r²SCAN+U+rVV10 predicts that Fe(H2PO4)2·2H2O [P2_1/c] has a 11 component of the elastic stiffness tensor in Voigt notation of 72.5 GPa, a 12 component of the elastic stiffness tensor in Voigt notation of 39.8 GPa, a 13 component of the elastic stiffness tensor in Voigt notation of 30.8 GPa, a 22 component of the elastic stiffness tensor in Voigt notation of 103 GPa, a 23 component of the elastic stiffness tensor in Voigt notation of 48.9 GPa and a 33 component of the elastic stiffness tensor in Voigt notation of 85.2 GPa.
HSE06 predicts that Ba2LaZrO6 [C2/m] has a DOS within ~0.4 eV of EF of 0.798 states/eV per atom.
r²SCAN+U predicts that MgMn2(BO3)2 [R3] has a T_Curie of 33 K, a mean-field critical temperature of 56 K, a ΘCW of -80 K and a spin-wave bandwidth of 5.8 meV.
WC predicts that ordered Mg0.25Zn1.75Ge [P-43m] has a DOS within ~0.4 eV of EF of 0.220 states/eV per atom.
r2SCAN gives a (11-1) slab of Ba2W3O10 [C2/m] a surface energy σ of 0.81 J/m².
r2SCAN predicts that Zr2Pd2Ag2InAl [P-4m2] has a Vzz(In) of 1.66 ×10²¹ V/m², a quadrupole asymmetry parameter for indium of 0.00, an In quadrupolar coupling magnitude of 31.0 MHz, a position of the highest-frequency peak in the indium NQR spectrum of 5.16 MHz, a Vzz(Al) of 0.32 ×10²¹ V/m² and a quadrupole asymmetry parameter for aluminum of 0.00.
HSE06 predicts that Na2UO4 [P4/mmm] has a computed smallest direct gap of 3.82 eV.
r²SCAN+rVV10 gives InBr2Cl [C2] a K/μ of 1.84, a P-wave velocity VP of 2.55 km/s, a transverse sound velocity of 1.43 km/s, a mean sound speed of 1.59 km/s, a ΘD of 154 K and a minimum lattice thermal conductivity κ_min of 0.32 W/mK.
r2SCAN gives beta-ZrSi [Cmcm] (remark: without LO-TO splitting) a highest-frequency Γ mode without LO–TO splitting of 401 cm⁻¹.
r2SCAN predicts that ZnCr4Se8 [F-43m] has an enthalpy of formation of -0.77 eV per atom.
r²SCAN with HSE06 band edges predicts that Tm at the Hg position in HgBeS2 [I-42d] (remark: further charges may be stable) has a number of unpaired electrons outside 4f shells in charge state +1 of 0.00 and a number of unpaired electrons outside 4f shells in charge state 0 of 1.
r2SCAN predicts that hexagonal K2SiF6 [P6_3mc] has an average net Bader charge per K atom of 0.91 e, an average net Bader charge per Si atom of 3.41 e and an average net Bader charge per F atom of -0.87 e.
PBEsol predicts that Pb5Si3 [Cm] has a wavenumber of the lowest-lying optical phonon at the Brillouin zone centre (negative if imaginary) of 15.46 cm⁻¹.
r2SCAN gives WMo2N6 [Pm] a cell volume per atom of 15.1 Å³/atom.
r²SCAN+rVV10 gives Ca2In2S5 [P-3m1] a 11 component of the elastic stiffness tensor in Voigt notation of 83.3 GPa, a 12 component of the elastic stiffness tensor in Voigt notation of 37.4 GPa, a 13 component of the elastic stiffness tensor in Voigt notation of 24.5 GPa, a 33 component of the elastic stiffness tensor in Voigt notation of 56.3 GPa, a 44 component of the elastic stiffness tensor in Voigt notation of 12.1 GPa and a 14 component of the elastic stiffness tensor in Voigt notation of 3.0 GPa.
r²SCAN+rVV10 with HSE06 band edges gives SnNb2O6(100) covered by PbO(100) a VBO (PbO − SnNb2O6) of -0.126 eV and a CBO (PbO − SnNb2O6) of 0.293 eV.
HISS predicts that VCr3Se3S3 [P1] (remark: not the ground state) has an electron effective mass of 0.41 mₑ.
r²SCAN+U+rVV10 predicts that Rb2MnBr4 [I4/mmm] has a modulus of rigidity of 8.5 GPa, a Young's modulus of 22.5 GPa, a Poisson's ratio of 0.32, a calculated density of 3.82 g/cm^3, a modulus of hydrostatic compression of 21.0 GPa and a universal anisotropic index of 1.6.
BEEF-vdW gives a neutral Au-site vacancy (site 1 of 3) in LaAu6 [C2/c] (supercell of 28 atoms) a DOS within ~0.4 eV of EF of 0.394 states/eV per atom.
r2SCAN predicts that Ba3Ru(CN)3 [P6_3/m] has an enthalpy of formation of -0.70 eV per atom.
BEEF-vdW predicts that Na2ZnGe2Se6 [I4/mcm] has an enthalpy of formation of -0.63 eV per atom.
r²SCAN+U predicts that Sr2CoO4 [Cmce] has an electron occupation of the 3d subshell per cobalt atom of 6.8, a band center ε_3d − E_VBM of occupied Co states of -4.78 eV, an electron occupation of the 2p subshell per oxygen atom of 5.1 and a band center ε_2p − E_VBM of occupied O states of -2.01 eV.
HSE06 gives LiAgGaF5 [C2/c] a computed smallest direct gap of 4.64 eV.
r2SCAN predicts that a (010) slab of La2Fe3CoGe4 [C222] has a surface energy σ of 1.24 J/m².